First-principles data

Cu2NiSnS4 (space group I-4) / DFT-PBE / volume of the unit cell (Z = 2) 310.9 Å³
tetragonal AgHg2InS4 (silver mercury indium sulfide) (space group #121) / DFT-PBEsol / volume of the unit cell (16 atoms) 393.6 Å³
cubic Ca2FePdH6 (calcium iron palladium hydride) (space group #225) / DFT-r2SCAN / volume of the unit cell (Z = 4) 371.6 Å³
NaP2N4H (space group P1) / DFT-HSE06 / volume of the unit cell 84.24 Å³ / number of formula units Z 1 / volume per atom 10.53 Å³
hexagonal Nb2V3Si (niobium vanadium silicide) (space group #194) / DFT-r2SCAN / volume of the unit cell 175.8 Å³ / number of atoms in the cell 12 / volume per atom 14.65 Å³
beta-PbO / optB88-vdW / volume of the unit cell 159.0 Å³ / number of atoms in the cell 8
trigonal ScAlN2 (scandium aluminum nitride) (space group #156) / DFT (LDA) / volume of the unit cell 47.66 Å³ / number of atoms in the cell 4
rhombohedral intermetallic AgAl (space group #166) / MACE-MPA-0 (machine-learned potential) / volume of the unit cell (hexagonal axes) 202.9 Å³ / number of formula units Z 6
LiBiF4 (space group I41/a) / DFT-r2SCAN / volume of the unit cell (24 atoms) 311.5 Å³ / volume per atom 12.98 Å³
Mg2HgO3 (space group C2/m) / MACE-MPA-0+D3(BJ) (machine-learned potential) / volume of the unit cell 269.3 Å³ / number of atoms in the cell 24
orthorhombic intermetallic Cr2Ru5Rh5 (space group #47) / DFT-r2SCAN / volume of the unit cell 159.7 Å³ / number of formula units Z 1
Sr2PtCu (space group P63/mmc) / DFT-r2SCAN / volume of the unit cell (8 atoms) 257.1 Å³
monoclinic Na2CdSiSeTe3 (space group #8) / DFT-PBEsol / volume of the unit cell 481.5 Å³ / number of formula units Z 2
trigonal Ga2AlN2Sb (space group #156) / MACE-MPA-0 (machine-learned potential) / volume of the unit cell (Z = 1) 99.30 Å³
monoclinic Na2TlBS3 (space group #8) / r²SCAN+rVV10 / volume of the unit cell 301.1 Å³ / number of atoms in the cell 14
HfSiO4 (space group P-3m1) / DFT-PBEsol / volume of the unit cell 267.8 Å³ / number of atoms in the cell 12
triclinic MgAl2SeSTe2 (space group #1) / r²SCAN+SOC / volume of the unit cell 198.2 Å³ / number of atoms in the cell 7
rhombohedral intermetallic La2Ni3Rh (space group #166) / DFT-PBE / volume of the unit cell (hexagonal axes, Z = 3) 310.1 Å³
hexagonal Y2Cu2Te (yttrium copper telluride) (space group #187) / DFT (LDA) / volume of the unit cell 108.7 Å³ / number of formula units Z 1 / volume per atom 21.73 Å³
tetragonal Sc8Si5C (space group #82) / DFT-PBEsol / volume of the unit cell 504.0 Å³ / number of formula units Z 2
monoclinic FeCl2 (iron chloride) (space group #12) / r²SCAN+U+rVV10 / volume of the unit cell 129.7 Å³ / number of formula units Z 2 / volume per atom 21.61 Å³
triclinic AgBiP2S6 (space group #2) / rVV10 / volume of the unit cell (20 atoms) 452.0 Å³
orthorhombic LiEuPSe4 (space group #40) / rev-vdW-DF2 / volume of the unit cell 697.5 Å³ / number of atoms in the cell 28
BaSrZn4 (space group Immm) / DFT-r2SCAN / volume of the unit cell (12 atoms) 319.8 Å³
tetragonal LaRuSi3 (lanthanum ruthenium silicide) (space group #107) / DFT-r2SCAN / volume of the unit cell 181.2 Å³ / number of formula units Z 2
LiCuC2 (space group P4/mmm) / r²SCAN+SOC / volume of the unit cell (4 atoms) 54.73 Å³
U3Bi2N2 (space group I4/mmm) / DFT-r2SCAN / volume of the unit cell 314.2 Å³ / number of formula units Z 2
orthorhombic BaZn2P2 (barium zinc phosphide) (space group #69) / HSEsol / volume of the unit cell (Z = 4) 398.4 Å³
cubic KBiF6 (potassium bismuth fluoride) (space group #225) / PBE0 / volume of the unit cell (32 atoms) 806.4 Å³
orthorhombic MgH2 (magnesium hydride) (space group #47) / DFT-r2SCAN / volume of the unit cell 116.1 Å³ / number of atoms in the cell 9 / volume per atom 12.90 Å³
Se2S (space group P21/c) / DFT-r2SCAN / volume of the unit cell (Z = 4) 353.5 Å³ / volume per atom 29.46 Å³
hexagonal KIBr2 (space group #194) / DFT-HSE06 / volume of the unit cell (8 atoms) 400.4 Å³